| Crystal | Symmetry | Case | Theory | Remark | Surface ionization energy [eV] |
|---|---|---|---|---|---|
| Zn4Te3Se | P-43m | (110) surface, ending in Zn2Te2 over Zn2TeSe, from the bulk band edges | r²SCAN+rVV10 | - | 5.5 |
| orthorhombic perovskite ScCrO₃ | - | (121) slab, terminated by O over 2 O, O, O, Sc and Sc, from the bulk band edges | HSE06 | - | 7.1 |
| PdGeSeS₂ | #12 | (201̄) slab, terminated by Se over Pd, from the bulk band edges | HSE06 | - | 6.3 |
| K₃NbS₄ | #62 | (011) slab, terminated by S over KS, from the bulk band edges | r²SCAN+rVV10 | - | 5.6 |
| BaCaPb | #129 | (101) slab, 17.8 Å thin film | PBEsol | - | 3.8 |
| Tl₂Se₃ | #15 | (001) slab, terminated by Se over Se and Tl, from the bulk band edges | HSE06 | - | 5.2 |
| nine-layer rhombohedral BaRuO₃ | - | (101̄1) slab, terminated by Ba over O, from the bulk band edges | HSE06 | - | 4.3 |
| FeHgO | #12 | (100) slab, 4.3 Å thin film | MGGAC | doubtful | 4.7 |
| BaCd₂(AsO₄)₂ | #148 | (0001) slab | r²SCAN | - | 5.8 |
| In₃AsSe₂S | #31 | (110) slab | r²SCAN+rVV10 | - | 6.1 |
| KAsF₆ | #166 | (112̄0) slab, terminated by 2 F over KAsF₂, from the bulk band edges | HSE06 | - | 11.2 |
| K₂GeF₆ | #164 | (101̄0) slab, terminated by K over F, from the bulk band edges | r²SCAN | - | 7.8 |
| Na₂UTeO₇ | #40 | (010) slab, terminated by a half layer of Na₂Te₂ over O and 2 O, from the bulk band edges | r²SCAN | - | 5.4 |
| TeOF₂ | #4 | (001) slab, terminated by F over Te, from the bulk band edges | HSE06 | - | 8.7 |
| HgZnTe2 | I-42d | (110) surface, ending in Te over HgZn, from the bulk band edges | r²SCAN+rVV10 | - | 5.2 |
| GaAlO₃ | #33 | (100) slab, terminated by 2 O (out of Ga₂Al₂O₃) over Ga₂Al₂O (out of Ga₂Al₂O₃) and 6 O, from the bulk band edges | r²SCAN | - | 7.6 |
| Na2Mg2FeH8 | Pbam | (010) surface, ending in H over NaH, from the bulk band edges | r²SCAN | - | 4.0 |
| Pb₄SSeTe₂ | #12 | (010) slab, 8.8 Å thin film | PBEsol | - | 4.7 |
| monoclinic ScOF | P21/c | (100) surface | r²SCAN | - | 7.7 |
| AgCuIn₂S₄ | #82 | (102) slab, terminated by AgCuIn₂S₃ over S, from the bulk band edges | HSE06 | - | 6.1 |
| BeSe | #136 | (110) slab, terminated by a half layer of Be₂Se₂ over Be, from the bulk band edges | HSE06 | - | 6.4 |
| HfNH | #216 | (110) slab, 8.7 Å thin film | TASK | - | 4.3 |